Calculated properties

| formula | symmetry | case | functional | remark | result |
|---|---|---|---|---|---|
| ordered ZnSe0.5S0.5 | R3m, rhombohedral | interstitial Se (Se_i), growth conditions most conducive to defect formation | r²SCAN with HSE06 band edges | - | ΔE_f(q = +2) with the Fermi energy at the VBM 2.38 eV; ΔE_f(q = -1) with the Fermi energy at the VBM 5.48 eV |
| CaSeO4 | I41/a | C on O's site, in equilibrium with the phases into which the crystal would decompose | r²SCAN with HSE06 band edges | - | ΔE_f(q = +1) with the Fermi energy at the VBM 2.35 eV; ΔE_f(q = 0) with the Fermi energy at the VBM 6.63 eV |
| Al3O8Pb2Sm | Pn-3m, No. 224 | Sm on the Pb site, in the growth regime where the defect forms most readily | r²SCAN with HSE06 band edges | further charges may be stable; The perfect crystal gains by a distortion that a defect or a carrier set off in another calculation, so it is probably unstable at 0 K, and these numbers are for the undistorted form | ΔE_f(q = +1) with the Fermi energy at the VBM -1.53 eV; ΔE_f(q = 0) with the Fermi energy at the VBM 1.95 eV; ΔE_f(q = -1) with the Fermi energy at the VBM 6.32 eV |
| CaBi2O4 | C2/m, monoclinic | Bi-site Pb (PbBi), growth conditions most conducive to defect formation | r²SCAN with HSE06 band edges | - | ΔE_f(q = 0) with the Fermi energy at the VBM 0.97 eV; ΔE_f(q = -1) with the Fermi energy at the VBM 2.15 eV |